- orthorhombic La₂OS₂ (space group Cmc2₁, #36): r2SCAN hole effective mass along [001] 1.1 mₑ, hole mass along the b-axis 5.4 mₑ, m*h,a 6.1 mₑ
- monoclinic Cs₃DyY₂S₆ (space group C2/m, #12): r2SCAN+rVV10 m*h,a 0.73 mₑ, hole mass along the b-axis 0.73 mₑ, hole effective mass mh* normal to the (001) plane 4.7 mₑ
- C14H14Cu2I2N4 (space group C2/c): r2SCAN+rVV10 hole mass along the b-axis 39 mₑ
- monoclinic Tl₂Pb₂O₃ (space group C2/c, #15): r2SCAN hole effective mass at 9° from the a axis 1.3 mₑ, hole mass along the b-axis 1.4 mₑ, mh at 9° to the (001) plane normal 3.0 mₑ
- Bi2SbS4Br (space group C2/m): r2SCAN+rVV10 valence-band hole effective mass at an angle of 4° to c 0.29 mₑ, hole mass along the b-axis 0.30 mₑ, valence-band hole effective mass at an angle of 4° to the reciprocal axis a* 0.41 mₑ
- C8H16N4S2 (space group C2/c): r2SCAN+rVV10 m*h (∥ [101̄]) 1.5 mₑ, hole mass along the b-axis 24 mₑ, hole mass along an axis tilted 17° from [101] 42 mₑ
- triclinic CaCr₄(PO₄)₄ (space group P1, #1): r2SCAN+U m*h,a 3.6 mₑ
- monoclinic SrCa(O₂)₂ (space group C2, #5): r2SCAN hole effective mass at 3° from the a axis 0.97 mₑ, mh at 3° to the (001) plane normal 3.0 mₑ, hole mass along the b-axis 4.8 mₑ